DFT (r2SCAN) run on tetragonal GaZn7Sr2 [#115] finished: energy above hull = 33 meV/atom, cohesive energy = 1.95 eV/atom, states at Fermi level = 0.44 per eV per atom, unenhanced Sommerfeld coefficient = 10.4 mJ/(mol K²), density = 5.83 g/cm³
r2SCAN+U run on monoclinic V6AgO15 [#8] finished: energy above hull = 7 meV/atom, states at Fermi level = 0.11 per eV per atom, unenhanced Sommerfeld coefficient = 5.5 mJ/(mol K²), density = 4.17 g/cm³
DFT (r2SCAN) run on orthorhombic Zn6Pt5Mn [#65] finished: energy above hull = 24 meV/atom, cohesive energy = 3.95 eV/atom, states at Fermi level = 0.25 per eV per atom, unenhanced Sommerfeld coefficient = 7.1 mJ/(mol K²), density = 13.86 g/cm³, formation energy with spin-orbit coupling = -0.546 eV/atom
DFT (r2SCAN) run on tetragonal Ba4RbF10 [#139] finished: energy above hull = 56 meV/atom, cohesive energy = 4.88 eV/atom, states at Fermi level = 0.33 per eV per atom, unenhanced Sommerfeld coefficient = 11.7 mJ/(mol K²), density = 4.46 g/cm³
DFT (r2SCAN) run on orthorhombic ZnAu2 [#71] finished: energy above hull = 6 meV/atom, cohesive energy = 2.94 eV/atom, states at Fermi level = 0.25 per eV per atom, unenhanced Sommerfeld coefficient = 1.74 mJ/(mol K²), density = 15.62 g/cm³, formation energy with spin-orbit coupling = -0.176 eV/atom
DFT (r2SCAN) run on tetragonal Pd2NiHf [#123] finished: energy above hull = 62 meV/atom, cohesive energy = 5.50 eV/atom, states at Fermi level = 0.13 per eV per atom, unenhanced Sommerfeld coefficient = 1.24 mJ/(mol K²), density = 12.63 g/cm³, formation energy with spin-orbit coupling = -0.695 eV/atom
DFT (r2SCAN) run on tetragonal CuCm2O4 [#139] finished: energy above hull = 0.0 meV/atom, cohesive energy = 5.99 eV/atom, states at Fermi level = 0.19 per eV per atom, unenhanced Sommerfeld coefficient = 0.53 ×10⁻⁴ k_B/K per atom, density = 11.08 g/cm³, net moment = 0.00 μB per formula unit
DFT (r2SCAN) run on cubic AlMnFe2 [#216] finished: energy above hull = 14 meV/atom, cohesive energy = 4.21 eV/atom, states at Fermi level = 0.32 per eV per atom, unenhanced Sommerfeld coefficient = 3.04 mJ/(mol K²), density = 6.39 g/cm³